{"formula": "C11H8CdClN3S", "sg": "P-1", "xc": "r2SCAN+rVV10", "V_zz(Cd) [×10²¹ V/m²]": -4.07, "EFG asymmetry parameter η at the Cd site": 0.93, "V_zz(S) [×10²¹ V/m²]": 21.3, "EFG asymmetry parameter η at the S site": 0.22, "magnitude of e²qQ/h at the S site [MHz]": 35.7, "highest NQR transition frequency for S [MHz]": 18.0}
{"formula": "strontium lanthanum tungsten oxide (SrLa2WO7)", "sg": "No. 14", "xc": "DFT-r2SCAN", "V_zz(Sr) [×10²¹ V/m²]": 7.28, "EFG asymmetry parameter η at the Sr site": 0.28, "magnitude of e²qQ/h at the Sr site [MHz]": 53.7, "highest NQR transition frequency for Sr [MHz]": 8.89, "V_zz(W) [×10²¹ V/m²]": -9.61, "EFG asymmetry parameter η at the W site": 0.46}
{"formula": "Ru2TbCP", "sg": "No. 63", "xc": "DFT-r2SCAN", "V_zz(P) [×10²¹ V/m²]": 0.86, "EFG asymmetry parameter η at the P site": 0.40}
{"formula": "Cu2FeInS4", "sg": "I-42m", "xc": "DFT-r2SCAN", "V_zz(In) [×10²¹ V/m²]": 1.76, "EFG asymmetry parameter η at the In site": 0.04, "magnitude of e²qQ/h at the In site [MHz]": 32.8, "highest NQR transition frequency for In [MHz]": 5.47, "V_zz(S) [×10²¹ V/m²]": 5.43, "EFG asymmetry parameter η at the S site": 0.18}
{"formula": "Y-Ru-Ga compound Y3Ru2Ga4", "sg": "No. 12", "xc": "DFT-r2SCAN", "V_zz(Ru) [×10²¹ V/m²]": 4.03, "EFG asymmetry parameter η at the Ru site": 0.93, "magnitude of e²qQ/h at the Ru site [MHz]": 44.9, "highest NQR transition frequency for Ru [MHz]": 12.0}
{"formula": "ZrCo4Sn", "sg": "F-43m", "xc": "DFT-r2SCAN", "V_zz(Zr) [×10²¹ V/m²]": 0.00, "V_zz(Co) [×10²¹ V/m²]": -5.94, "EFG asymmetry parameter η at the Co site": 0.00, "magnitude of e²qQ/h at the Co site [MHz]": 60.3, "highest NQR transition frequency for Co [MHz]": 12.9, "V_zz(Sn) [×10²¹ V/m²]": 0.00}
{"formula": "cesium silver zirconium chloride (CsAg2ZrCl8)", "sg": "No. 2", "xc": "r2SCAN+rVV10", "V_zz(Zr) [×10²¹ V/m²]": -3.43, "EFG asymmetry parameter η at the Zr site": 0.22, "magnitude of e²qQ/h at the Zr site [MHz]": 14.6, "highest NQR transition frequency for Zr [MHz]": 4.34}
{"formula": "yttrium niobium silicide (YNbSi)", "sg": "No. 129", "xc": "DFT-r2SCAN", "V_zz(Y) [×10²¹ V/m²]": -3.89, "EFG asymmetry parameter η at the Y site": 0.00, "V_zz(Nb) [×10²¹ V/m²]": 0.37, "EFG asymmetry parameter η at the Nb site": 0.00, "magnitude of e²qQ/h at the Nb site [MHz]": 2.84, "highest NQR transition frequency for Nb [MHz]": 0.474}
{"formula": "francium magnesium telluride (Fr2Mg2Te3)", "sg": "No. 12", "xc": "r2SCAN+rVV10", "V_zz(Fr) [×10²¹ V/m²]": 15.8, "EFG asymmetry parameter η at the Fr site": 0.93, "V_zz(Mg) [×10²¹ V/m²]": -0.48, "EFG asymmetry parameter η at the Mg site": 0.78, "magnitude of e²qQ/h at the Mg site [MHz]": 2.33, "highest NQR transition frequency for Mg [MHz]": 0.639}
{"formula": "Zr-Cu-Zn-Al compound ZrCu4ZnAl2", "sg": "No. 166", "xc": "DFT-r2SCAN", "V_zz(Zr) [×10²¹ V/m²]": -4.69, "EFG asymmetry parameter η at the Zr site": 0.00, "magnitude of e²qQ/h at the Zr site [MHz]": 20.0, "highest NQR transition frequency for Zr [MHz]": 5.99, "V_zz(Zn) [×10²¹ V/m²]": 0.80, "EFG asymmetry parameter η at the Zn site": 0.00}
{"formula": "strontium actinium sulfide (Sr2Ac2S5)", "sg": "No. 64", "xc": "r2SCAN+rVV10", "V_zz(Sr) [×10²¹ V/m²]": -6.33, "EFG asymmetry parameter η at the Sr site": 0.88, "magnitude of e²qQ/h at the Sr site [MHz]": 46.7, "highest NQR transition frequency for Sr [MHz]": 7.27, "V_zz(Ac) [×10²¹ V/m²]": 11.3, "EFG asymmetry parameter η at the Ac site": 0.50}
{"formula": "CuPt-type AgPd", "xc": "DFT-r2SCAN", "V_zz(Pd) [×10²¹ V/m²]": -0.96, "EFG asymmetry parameter η at the Pd site": 0.00, "magnitude of e²qQ/h at the Pd site [MHz]": 15.3, "highest NQR transition frequency for Pd [MHz]": 4.59, "V_zz(Ag) [×10²¹ V/m²]": -3.26, "EFG asymmetry parameter η at the Ag site": 0.00}
{"formula": "Nb-Rh-Al compound NbRh3Al2", "sg": "No. 123", "xc": "DFT-r2SCAN", "V_zz(Nb) [×10²¹ V/m²]": -1.71, "EFG asymmetry parameter η at the Nb site": 0.00, "magnitude of e²qQ/h at the Nb site [MHz]": 13.2, "highest NQR transition frequency for Nb [MHz]": 2.20, "V_zz(Al) [×10²¹ V/m²]": -0.20, "EFG asymmetry parameter η at the Al site": 0.00}
{"formula": "Al2Rb2Sb2O7", "sg": "No. 164", "xc": "DFT-r2SCAN", "V_zz(Rb) [×10²¹ V/m²]": 2.18, "EFG asymmetry parameter η at the Rb site": 0.00, "magnitude of e²qQ/h at the Rb site [MHz]": 7.05, "highest NQR transition frequency for Rb [MHz]": 3.52, "V_zz(Al) [×10²¹ V/m²]": -0.74, "EFG asymmetry parameter η at the Al site": 0.00}
{"formula": "strontium nickel antimonide (SrNiSb)", "sg": "No. 194", "xc": "r2SCAN+rVV10", "V_zz(Sr) [×10²¹ V/m²]": -2.55, "EFG asymmetry parameter η at the Sr site": 0.00, "magnitude of e²qQ/h at the Sr site [MHz]": 18.8, "highest NQR transition frequency for Sr [MHz]": 3.13, "V_zz(Ni) [×10²¹ V/m²]": 0.71, "EFG asymmetry parameter η at the Ni site": 0.00}
{"formula": "potassium sodium bismuth antimonide (K2NaBiSb2)", "sg": "No. 72", "xc": "r2SCAN+rVV10", "V_zz(Sb) [×10²¹ V/m²]": -26.9, "EFG asymmetry parameter η at the Sb site": 0.82, "magnitude of e²qQ/h at the Sb site [MHz]": 353, "highest NQR transition frequency for Sb [MHz]": 96.2}
{"formula": "calcium zirconium nitride (CaZr4N5)", "sg": "No. 71", "xc": "DFT-r2SCAN", "V_zz(Ca) [×10²¹ V/m²]": -3.07, "EFG asymmetry parameter η at the Ca site": 0.52, "magnitude of e²qQ/h at the Ca site [MHz]": 3.03, "highest NQR transition frequency for Ca [MHz]": 0.632}
{"formula": "PbCu2SiS4", "sg": "P3221", "xc": "DFT-r2SCAN", "V_zz(Si) [×10²¹ V/m²]": 0.54, "EFG asymmetry parameter η at the Si site": 0.92}
{"formula": "cadmium neptunium fluoride (CdNp2F11)", "sg": "No. 72", "xc": "r2SCAN+U", "V_zz(Cd) [×10²¹ V/m²]": 4.20, "EFG asymmetry parameter η at the Cd site": 0.44}
{"formula": "indium chromium sulfide (In2CrS4)", "sg": "No. 74", "xc": "DFT-r2SCAN", "V_zz(Cr) [×10²¹ V/m²]": -3.96, "EFG asymmetry parameter η at the Cr site": 0.04, "magnitude of e²qQ/h at the Cr site [MHz]": 14.4, "highest NQR transition frequency for Cr [MHz]": 7.18}
{"formula": "AlGdCO", "sg": "No. 166", "xc": "DFT-r2SCAN", "V_zz(O) [×10²¹ V/m²]": 1.98, "EFG asymmetry parameter η at the O site": 0.00, "magnitude of e²qQ/h at the O site [MHz]": 1.22, "highest NQR transition frequency for O [MHz]": 0.367}
{"formula": "VZn3", "sg": "P4/mmm", "xc": "DFT-r2SCAN", "V_zz(V) [×10²¹ V/m²]": -0.64, "EFG asymmetry parameter η at the V site": 0.00, "magnitude of e²qQ/h at the V site [MHz]": 0.799, "highest NQR transition frequency for V [MHz]": 0.171}
{"formula": "MnSbSe2", "sg": "No. 11", "xc": "r2SCAN+rVV10", "V_zz(Mn) [×10²¹ V/m²]": 1.42, "EFG asymmetry parameter η at the Mn site": 0.92, "magnitude of e²qQ/h at the Mn site [MHz]": 11.3, "highest NQR transition frequency for Mn [MHz]": 3.04, "V_zz(Sb) [×10²¹ V/m²]": 26.0, "EFG asymmetry parameter η at the Sb site": 0.30}
{"formula": "lanthanum palladium germanide (La5PdGe2)", "sg": "No. 55", "xc": "DFT-r2SCAN", "V_zz(Pd) [×10²¹ V/m²]": -10.5, "EFG asymmetry parameter η at the Pd site": 0.88, "magnitude of e²qQ/h at the Pd site [MHz]": 167, "highest NQR transition frequency for Pd [MHz]": 45.1, "V_zz(Ge) [×10²¹ V/m²]": -3.40, "EFG asymmetry parameter η at the Ge site": 0.98}